Simulation summary

With HSE06+D3, we obtain for a 2D sheet of monoclinic PtSnHfSe6 (#8) (layer count 2) a cleavage energy Ecl of 0.27 J/m2.

With rVV10, we obtain for a 2D sheet of monoclinic LuSbI6 (#5) (layer count 3) a cleavage energy Ecl of 0.27 J/m2.

With rVV10, we obtain for a 2D sheet of orthorhombic GeSeTe (#25) (layer count 3) a cleavage energy Ecl of 0.50 J/m2.

Calculations on a 2D sheet of rhombohedral V3TaTe8 (#166) (layer count 2) with rev-vdW-DF2 (remark: doubtful: the cells may differ in a second way, such as a distortion that only some of them made, so their differences needn't come from the stated change) yield a cleavage energy Ecl of 0.30 J/m2.

With rVV10, we obtain for a sheet of SnZnSe2 (P63mc) (2 layers) a cleavage energy Ecl of 0.37 J/m2.

Calculations on a 2D sheet of rhombohedral AgP2BiSe6 (#148) (layer count 2) with PET-OMAD-S+D3(BJ) (machine-learned potential) yield a cleavage energy Ecl of 0.61 J/m2.

Calculations on a 2D sheet of trigonal TlLaI (#164) (layer count 2) with LDA yield a cleavage energy Ecl of 0.12 J/m2.

Calculations on a 2D sheet of rhombohedral SiSbTe3 (#148) (layer count 2) with r2SCAN+rVV10 yield a cleavage energy Ecl of 0.30 J/m2.

Calculations on a sheet of CoTeBr (C2/m) (5 layers) with rVV10 yield a cleavage energy Ecl of 0.42 J/m2.

With HSE06+D3, we obtain for a 2D sheet of monoclinic ZrTeSe4 (#12) (number of layers: 1) a cleavage energy Ecl of 0.23 J/m2.

With rVV10, we obtain for a 2D sheet of monoclinic Nb2HfSe6 (#12) (number of layers: 1) a cleavage energy Ecl of 0.47 J/m2.

Calculations on a 2D sheet of trigonal Al2Mg2S3Te2 (#164) (number of layers: 1) with LDA yield a cleavage energy Ecl of 0.15 J/m2.

Calculations on a 2D sheet of monoclinic MoZrTi2Te8 (#10) (number of layers: 1) with r2SCAN+rVV10 (remark: not the ground state) yield a cleavage energy Ecl of 0.36 J/m2.

With HSE06+D3, we obtain for a sheet of Li2H6PtO6 (P-3) (1 layer) a cleavage energy Ecl of 0.73 J/m2.

With HSE06+D3, we obtain for a 2D sheet of monoclinic PtZrSSe3 (#6) (number of layers: 1) a cleavage energy Ecl of 0.29 J/m2.

With rev-vdW-DF2, we obtain for a 2D sheet of 1T-HfTe2 (#164) (number of layers: 1) a cleavage energy Ecl of 0.36 J/m2.